Calculated properties

Ba8AgBi5 [I-4] was studied in r²SCAN+rVV10, where its bulk/shear modulus ratio equals 1.66, its longitudinal sound velocity equals 2.72 km s⁻¹, its vt equals 1.57 km s⁻¹, its Debye velocity equals 1.75 km s⁻¹, its Debye temperature θD equals 149 K and its glass limit of κ_lat equals 0.27 W/mK.